{"compound": "ZrSi6C4Ge3", "space_group": "R3m", "method": "PBE", "cell volume (hexagonal axes, 42 atoms) [Å³]": 623.7, "volume per atom [Å³]": 14.85}
{"compound": "Ir2CrSi", "space_group": "I4/mmm", "method": "r2SCAN", "cell volume (Z = 2) [Å³]": 106.2}
{"compound": "Rb2AgYF6", "space_group": "Fm-3m", "method": "HSE06", "volume of the unit cell [Å³]": 774.7, "number of formula units Z": 4}
{"compound": "intermetallic LaIr2Al", "space_group": "R-3m", "method": "r2SCAN", "cell volume (hexagonal axes) [Å³]": 658.8, "number of formula units Z": 9, "volume per atom [Å³]": 18.30}
{"compound": "tantalum molybdenum nitride TaMoN", "space_group": "I-4m2", "method": "PBEsol", "unit cell volume (Z = 4) [Å³]": 148.1}
{"compound": "gallium aluminum sulfide Ga3AlS6", "space_group": "Cm", "method": "PET-OMat-S+D3(BJ) (machine-learned potential)", "volume of the conventional unit cell (20 atoms) [Å³]": 377.3}
{"compound": "RbCl2", "space_group": "I4/mmm", "method": "HSE06", "cell volume V [Å³]": 464.3, "number of atoms in the cell": 12}
{"compound": "Na4ZnTeO6", "space_group": "C2", "method": "HSE06", "unit cell volume [Å³]": 277.4, "number of atoms in the cell": 24}
{"compound": "Cu2HgSiSe2S2", "space_group": "Fmm2", "method": "PBEsol+D3", "cell volume (32 atoms) [Å³]": 649.8}
{"compound": "indium gallium sulfide In2GaS", "space_group": "Cmcm", "method": "PET-OMAD-S (machine-learned potential)", "unit cell volume (Z = 4) [Å³]": 353.4}
{"compound": "barium indium selenide BaIn2Se4", "space_group": "Cccm", "method": "PBE", "unit cell volume [Å³]": 919.2, "number of atoms in the cell": 28, "volume per atom [Å³]": 32.83}
{"compound": "intermetallic AgCuAu2Sn2", "space_group": "Immm", "method": "PBEsol", "unit cell volume [Å³]": 224.8, "number of atoms in the cell": 12, "volume per atom [Å³]": 18.73}
{"compound": "scandium aluminum oxide ScAlO3", "space_group": "R-3", "method": "r2SCAN", "unit cell volume (hexagonal axes, 30 atoms) [Å³]": 300.9}
{"compound": "AuAl5Po8", "space_group": "P-42m", "method": "r2SCAN+rVV10", "cell volume V (14 atoms) [Å³]": 470.1}
{"compound": "CsRbTeSe", "space_group": "P3m1", "method": "sX-LDA", "cell volume (4 atoms) [Å³]": 168.0}
{"compound": "Na2CuFeO4", "space_group": "P2/m", "method": "r2SCAN+U", "unit cell volume (8 atoms) [Å³]": 82.72}
{"compound": "β-NiAs2", "method": "PBEsol", "unit cell volume [Å³]": 95.94, "number of formula units Z": 2}
{"compound": "La4Mn2P2O5", "space_group": "P-4m2", "method": "r2SCAN", "cell volume V [Å³]": 238.8, "number of formula units Z": 1}
{"compound": "intermetallic Ni5Rh2", "space_group": "C2/c", "method": "r2SCAN", "unit cell volume [Å³]": 326.5, "number of atoms in the cell": 28, "volume per atom [Å³]": 11.66}
{"compound": "hafnium chromium ruthenium boride Hf5CrRu10B4", "space_group": "P4/m", "method": "PBE", "volume of the unit cell [Å³]": 272.6, "number of formula units Z": 1}
{"compound": "Rb4Se3S", "space_group": "P3m1", "method": "HSE06", "cell volume [Å³]": 306.1, "number of atoms in the cell": 8}
{"compound": "zinc blende BP", "space_group": "F-43m", "method": "PBEsol+D3(BJ)", "unit cell volume [Å³]": 90.48, "number of atoms in the cell": 8}
{"compound": "GdYI5Br", "space_group": "P1", "method": "r2SCAN+rVV10", "cell volume V [Å³]": 332.4, "number of atoms in the cell": 8}
{"compound": "Ga6AsSb5", "space_group": "R3", "method": "PBEsol", "unit cell volume (hexagonal axes) [Å³]": 988.8, "number of atoms in the cell": 36}
{"compound": "Ta7Cu10Ga34", "space_group": "Cmmm", "method": "r2SCAN", "conventional cell volume [Å³]": 1627, "number of formula units Z": 2}
{"compound": "Ga4PAs2Sb", "space_group": "Pm", "method": "PBE", "volume of the unit cell (8 atoms) [Å³]": 195.6, "volume per atom [Å³]": 24.45}
{"compound": "Li2Ag2Al", "space_group": "R-3m", "method": "r2SCAN", "volume of the unit cell (hexagonal axes) [Å³]": 235.3, "number of atoms in the cell": 15}
{"compound": "stannite-type Cu2ZnSnSe4", "method": "PET-MAD-S 1.6 (machine-learned potential)", "unit cell volume (Z = 2) [Å³]": 370.9}
{"compound": "Hf2Ti2P5", "space_group": "C2/m", "method": "TPSS", "unit cell volume (18 atoms) [Å³]": 324.4}
{"compound": "bismuth tungsten oxide Bi2WO6", "space_group": "Aea2", "method": "r2SCAN", "conventional cell volume [Å³]": 501.8, "number of atoms in the cell": 36, "volume per atom [Å³]": 13.94}
{"compound": "A7 Sb", "method": "PBE", "unit cell volume (hexagonal axes) [Å³]": 191.2, "number of atoms in the cell": 6}
{"compound": "ThPt2B2C", "space_group": "I4/mmm", "method": "r2SCAN", "unit cell volume (12 atoms) [Å³]": 159.8, "volume per atom [Å³]": 13.32}